Within r²SCAN+rVV10, Mo(110) [Im-3m]/MgF2(100) [P42/mnm] is found to have a shortest film–substrate distance of 2.25 Å and an interface dipole potential step ΔV of -0.104 eV.

LiPd(10-10) [P-6m2]/Hf5Te4(110) [I4/m] was studied in r²SCAN+rVV10, where its shortest film–substrate distance equals 2.52 Å.

AuSn4(110) [Ccce]/AlGaAs2(100) [P-4m2] [zincblende (110)] was studied in r²SCAN+rVV10, where its shortest film–substrate distance equals 2.47 Å and its interface dipole potential step ΔV equals -0.37 eV.

Ti(0001) [P63/mmc]/HfO2(110) [Fm-3m] was studied in r²SCAN+rVV10, where its shortest film–substrate distance equals 1.94 Å and its interface dipole potential step ΔV equals 2.82 eV.

Within r²SCAN+rVV10, ScSb(100) [Fm-3m]/BaWO4(001) [I41/a] is found to have a shortest film–substrate distance of 2.12 Å and an interface dipole potential step ΔV of 1.16 eV.

Within r²SCAN+rVV10, I-42d SiO2(110) on P-421m BaTe3(001) is found to have a shortest film–substrate distance of 2.36 Å.

P63/mmc Hf(10-11) on Fm-3m MgO(100) was studied in r²SCAN+rVV10, where its shortest film–substrate distance equals 2.23 Å and its interface dipole potential step ΔV equals 2.43 eV.

Cr3C2(001) [Pnma]/CaSnO3(10-14) [R-3] was studied in r²SCAN+rVV10, where its shortest film–substrate distance equals 1.92 Å and its interface dipole potential step ΔV equals 1.56 eV.

Within r²SCAN+rVV10, Co(100) [Fm-3m]/MnF2(100) [P42/mnm] is found to have a shortest film–substrate distance of 2.04 Å and an interface dipole potential step ΔV of -0.96 eV.

Within r²SCAN+rVV10, P42/n Nb3Si(100) on Ia-3 In2O3(100) is found to have a shortest film–substrate distance of 1.71 Å.

TaS2(0001) [P63/mmc]/TaAs(001) [I41md] was studied in r²SCAN+rVV10, where its shortest film–substrate distance equals 2.40 Å and its contact potential Vc equals 1.66 eV.

Within r²SCAN+rVV10, P63/mmc AuSn(10-11) on F-43m YNiSb(100) is found to have a shortest film–substrate distance of 2.59 Å.

Re(0001) [P63/mmc]/MgTi2O5(001) [Cmcm] was studied in r²SCAN+rVV10, where its shortest film–substrate distance equals 2.03 Å and its interface dipole potential step ΔV equals 0.655 eV.

Within r²SCAN+rVV10, SiO2(100) [I-42d]/BaSnF6(01-12) [R-3] is found to have a shortest film–substrate distance of 1.60 Å.

Within r²SCAN+rVV10, TmIn3(111) [Pm-3m]/GeSb2Te4(0001) [R-3m] is found to have a shortest film–substrate distance of 3.05 Å.

Pm-3m TmAu(110) on Pnma ScAlO3(100) was studied in r²SCAN+rVV10, where its shortest film–substrate distance equals 2.12 Å and its interface dipole potential step ΔV equals 0.52 eV.